Simulation summary

When a silver-on-mercury substitution in stannite-type Cu2HgGeS4 (1/4 substitution) is calculated with r2SCAN, the cell parameter a is 5.494 Å, the c-axis length is 10.47 Å, the mean dopant-site bond length (CN = 4) is 2.515 Å and the volume change per atom is -0.694 %. When Cu3Si (tricopper silicide) (space group P6_3/mmc) is calculated with r2SCAN, the plasma energy is 6.50 eV, the rms electron group velocity at E_F is 9.03 ×10⁵ m/s, the product of electrical resistivity ρ and carrier mean free path λ is 10.7 ×10⁻¹⁶ Ω m², the lowest plasma frequency ω_p is 5.48 eV, the maximum plasma frequency is 6.95 eV and the product of bulk resistivity and mean free path (ρ_0λ) along the optimal axis is 9.55 ×10⁻¹⁶ Ω m². We ran r2SCAN on La1 Pt2 Ti2 (space group I4/mmm) and found that its Ti–Pt nearest-neighbor distance is 2.56 Å and its La–Pt nearest-neighbor distance is 3.40 Å. When F4 Sb1 (space group P2_1/c) is calculated with r2SCAN and r2SCAN+rVV10, the static dielectric constant ε_0 is 15.2. When Ag1 As2 Ba1 Li1 (space group I-4m2) is calculated with r2SCAN, the electronic DOS at the Fermi energy is 0.11 per eV per atom. When the Ta2C (01−12)–Au (001) interface is calculated with r2SCAN+rVV10, the ideal work of separation (W_sep) is 3.52 J m-2, the work of adhesion W_ad (at most 2γ_metal) is 2.79 J m-2, the contact angle is 0 deg and the interlayer distance at the interface is 1.72 Å. We ran MACE-MPA-0 (machine-learned potential) on Co1 Se2 Ti6 (space group P-62m) and found that its minimum optical phonon frequency ω_min at the Γ point (imaginary modes negative) is 91.43 1/cm. We ran r2SCAN on orthorhombic gadolinium fluoride (absolute temperature 600 K) and found that its frequency below which phonons contribute 50% of κ_L in 100 nm grains is 69 1/cm and its frequency below which phonons contribute 90% of κ_L in 100 nm grains is 206 1/cm. We ran TPSSh on Al2 K2 S1 Se3 (space group Pm) and found that its theoretical minimum direct energy gap is 4.040 eV and its median photon energy of the optical transitions is 7.436 eV. When Cl4 Cs2 F2 Ge1 (space group I4/mmm) (+3% (001) biaxial strain) is calculated with r2SCAN, the out-of-plane strain normal to (001) is -2.336 %. When ordered VGa0.25Al0.75 (space group C2/m) is calculated with r2SCAN, the V 3d contribution to N(E_F) in states per eV per V atom is 0.51, the Ga 4s contribution to N(E_F) in states per eV per Ga atom is 0.025, the Ga 4p contribution to N(E_F) in states per eV per Ga atom is 0.11 and the Al 3p contribution to N(E_F) in states per eV per Al atom is 0.11. When the phosphorus vacancy in ordered Ga0.75Al0.25P (space group P-43m) (optimal growth conditions for forming the defect) is calculated with r2SCAN with HSE06 band edges (remark: further charges may be stable), the energy of formation for net charge -3 with the electron chemical potential at the VBM is 8.40 eV. When C1 N2 V6 (space group P312) is calculated with BEEF-vdW, the average volume per atom is 10.7 Å³ per atom. We ran r2SCAN+rVV10 with HSE06 band edges on Bi2GeO5 (100) on Ta3N5 (110) and found that its band offset VBM(Bi2GeO5) − VBM(Ta3N5) is -1.61 eV. When CsRb2BiO4 (space group I-42m) is calculated with optB88-vdW, the average electron effective mass is 0.65 m_0. We ran r2SCAN+rVV10 on trigonal La2O3 (0001) on an Au (100) substrate (remark: an idealized interface; this method failed its lab check) and found that its inverse interface capacitance 1/C_i (ions relaxed) is 0.3 m²/F and its added EOT (electronic + ionic response) is 0.1 Å. We ran r2SCAN on C8 Ca3 Mg1 (space group Immm) and found that its ε_∞ (isotropic average) is 3.573 and its static refractive index n(0) averaged over directions is 1.890. We ran r2SCAN on Sr2Ru2Ge2N (space group C2/m) and found that its elastic tensor component C11 is 177 GPa, its elastic tensor component C12 is 45.6 GPa, its elastic tensor component C13 is 30.6 GPa, its elastic tensor component C22 is 131 GPa, its elastic tensor component C23 is 55.0 GPa and its elastic tensor component C33 is 98.5 GPa. When ScFe4As12 (space group Im-3) is calculated with r2SCAN, the largest sphere-integrated spin magnetic moment is 0.73 Bohr magnetons and the ΔE (lowest non-altermagnetic order minus lowest altermagnetic order) is -12 meV per magnetic atom. We ran r2SCAN+rVV10 on Cu3Sn (100) on a ZrRu (110) substrate and found that its separation work is 3.21 J m-2, its minimum distance across the interface d_min is 2.65 Å and its contact potential is 0.43 eV. We ran r2SCAN on V8C7 (space group P4332) (at 600 K) (remark: metallic, and in good metals electrons carry most of the heat; the lattice part leaves out scattering by electrons, so may be too high) and found that its lattice thermal conductivity κ_L is 14 W/(m K), its isotopically pure lattice thermal conductivity is 14 W/(m K), its lattice thermal conductivity at a grain size of 100 nm is 8.3 W/(m K), its lattice component of thermal diffusivity is 3.5 mm²/s, its ρc_v is 3.89 MJ/(m³ K) and its heat-capacity-weighted relative anharmonic linewidth (% of phonon frequency) is 0.99. When Cu4 K1 O4 Rb3 (space group Imm2) is calculated with r2SCAN, the maximum phonon frequency at Γ (simulation cell) is 628.7 1/cm and the enthalpy of mixing ΔH_mix from the Cmcm end members KCuO and RbCuO is 4.226 meV per atom. We ran rVV10 on an oxygen-on-sulfur substitution in 2H-tantalum disulfide (1/16 substitution) (remark: doubtful: the cells may differ in a second way, such as a distortion that only some of them made, so their differences needn't come from the stated change) and found that its D(E) averaged from about 0.4 eV below to about 0.4 eV above E_F is 0.633 states/eV per atom. We ran r2SCAN on Si1 Ti1 Zr1 (space group P4/nmm) and found that its elastic tensor component C11 is 188 GPa, its elastic tensor component C12 is 134 GPa, its elastic tensor component C13 is 72.1 GPa, its elastic tensor component C33 is 304 GPa, its elastic tensor component C44 is 91.4 GPa and its elastic tensor component C66 is 130 GPa. When As3 Sb2 Te1 Y6 (space group C2/m) is calculated with r2SCAN+rVV10, the shear modulus G is 50.1 GPa, the E is 123 GPa, the Poisson coefficient is 0.23, the crystal density is 5.83 g/cm³, the hydrostatic bulk modulus is 75.3 GPa and the universal anisotropic index is 0.75. We ran MACE-MPA-0 (machine-learned potential) on Ca2 O6 Ru1 Sc1 (space group Fm-3m) (remark: not the ground state) and found that its minimum optical phonon frequency ω_min at the Γ point (imaginary modes negative) is -215.7 1/cm. When electrons in cubic Ba2BiTaO6 (space group Fm-3m) is calculated with HSE06+SOC, the Seebeck coefficient at 900 K and a carrier concentration of 1e+18 cm⁻³ is -703 μV/K, the Seebeck coefficient at 900 K and a carrier concentration of 1e+19 cm⁻³ is -505 μV/K, the Seebeck coefficient at 900 K and a carrier concentration of 1e+20 cm⁻³ is -310 μV/K and the Seebeck coefficient at 900 K and a carrier concentration of 1e+21 cm⁻³ is -138 μV/K. When Fe2 H12 Mn5 (space group R3) is calculated with r2SCAN, the formation energy is -0.04 eV per atom. We ran r2SCAN+rVV10 on As3 Ba8 I4 Rh1 (space group R-3m) and found that its theoretical E_g is 1.74 eV. We ran r2SCAN+rVV10 on Ca2 Cl6 Li1 Na1 (space group R3) and found that its hull distance is 21 meV per atom, its cohesive energy is 4.02 eV per atom and its crystal density is 2.21 g/cm³. When holes in the valence band of La2 N7 P3 (space group C2/c) is calculated with HSE06+SOC, the Seebeck coefficient at 300 K and a carrier concentration of 1e+18 cm⁻³ is 608 μV/K, the Seebeck coefficient at 300 K and a carrier concentration of 1e+19 cm⁻³ is 413 μV/K, the Seebeck coefficient at 300 K and a carrier concentration of 1e+20 cm⁻³ is 242 μV/K and the Seebeck coefficient at 300 K and a carrier concentration of 1e+21 cm⁻³ is 128 μV/K. We ran HSE06 on MoP (space group P-6m2) (+1.6% uniaxial strain along [1-100]) and found that its minimum optical phonon frequency ω_min at the Γ point (imaginary modes negative) is 413.4 1/cm.